formula & space group & system & method & volume per atom [Å^3/atom] \\
\hline
GeSi3 & P-4m2 & +1.2% biaxial strain in the (110) plane & DFT-PBE & 21.6 \\